Calculated properties

HSE06 gives Ca₂PtAs₂ (C2/m, no. 12) a computed bandgap energy of 0.00 eV.
r2SCAN+rVV10 gives Ca3AlSb3 (Pnma) a stiffness matrix element C44 of 28.4 GPa, a stiffness matrix element C55 of 28.6 GPa and a stiffness matrix element C66 of 30.3 GPa.